First-principles data

* Mn4RhCo3 (I4/mmm), neutral Co on the Rh site (Co_Rh), 32-atom cell: r2SCAN mean outward shift of the defect site's first shell of neighbours -0.054 Å, largest shift of a host atom 0.055 Å
* SrCuGe (P-6m2), neutral vacant Cu site (Va_Cu), 24-atom cell: r2SCAN mean outward shift of the defect site's first shell of neighbours 0.223 Å, largest shift of a host atom 0.223 Å
* TiTaMo4 (Cmmm), neutral vacant Ti site (Va_Ti), 36-atom cell: r2SCAN mean outward shift of the defect site's first shell of neighbours -0.031 Å, largest shift of a host atom 0.044 Å
* Ba2AuTe2F2 (P-4m2), neutral vacant Ba site (Va_Ba), 28-atom cell: r2SCAN mean outward shift of the defect site's first shell of neighbours 0.370 Å, largest shift of a host atom 0.381 Å
* MnFeNi6 (P4/mmm), neutral vacant Ni site (Va_Ni) (next to 4 Mn and 8 Ni), 32-atom cell: PBEsol mean outward shift of the defect site's first shell of neighbours -0.022 Å, largest shift of a host atom 0.082 Å
* La2RhPdGe4 (Pm), neutral Ge vacancy (site 2 of 4), 32-atom cell: r2SCAN mean outward shift of the defect site's first shell of neighbours 0.029 Å, largest shift of a host atom 0.135 Å
* Hf3SnN2 (P6_3/mmc), neutral vacant N site (Va_N), 36-atom cell: r2SCAN mean outward shift of the defect site's first shell of neighbours 0.025 Å, largest shift of a host atom 0.046 Å
* Sc3ZnO (Pm-3m), neutral Sc-on-Zn antisite, 40-atom cell: r2SCAN mean outward shift of the defect site's first shell of neighbours 0.032 Å, largest shift of a host atom 0.035 Å
* lacunar spinel Nb4GaS8, neutral vacant Nb site (Va_Nb), 26-atom cell: PBEsol mean outward shift of the defect site's first shell of neighbours 0.003 Å, largest shift of a host atom 0.160 Å
* ZrTa2Pt2Se10 (P3m1), neutral vacant Ta site (Va_Ta) (site 2 of 2), 45-atom cell: r²SCAN+D3(BJ) mean outward shift of the defect site's first shell of neighbours -0.037 Å, largest shift of a host atom 0.299 Å
* Ta2WRu9 (P4/mmm), neutral Ru vacancy (site 3 of 4), 48-atom cell: r2SCAN mean outward shift of the defect site's first shell of neighbours -0.018 Å, largest shift of a host atom 0.060 Å
* Ga7AsSb6 (Imm2), neutral vacant Ga site (Va_Ga) (site 1 of 4), 28-atom cell: r2SCAN mean outward shift of the defect site's first shell of neighbours -0.275 Å, largest shift of a host atom 0.467 Å
* Ag4SnSe5 (I4/m), neutral Ag on the Sn site (Ag_Sn), 40-atom cell: r2SCAN mean outward shift of the defect site's first shell of neighbours -0.031 Å, largest shift of a host atom 0.140 Å
* In2GaAl5N8 (Cm), neutral vacant N site (Va_N) (site 6 of 8), 32-atom cell: r2SCAN mean outward shift of the defect site's first shell of neighbours 0.021 Å, largest shift of a host atom 0.147 Å
* WRuCu2Al6 (Amm2), neutral Ru-on-Al antisite (site 1 of 6), 30-atom cell: r2SCAN mean outward shift of the defect site's first shell of neighbours 0.010 Å, largest shift of a host atom 0.246 Å
* NaAgF2 (P6_3/mmc), neutral vacant F site (Va_F), 32-atom cell: PBEsol mean outward shift of the defect site's first shell of neighbours -0.075 Å, largest shift of a host atom 0.237 Å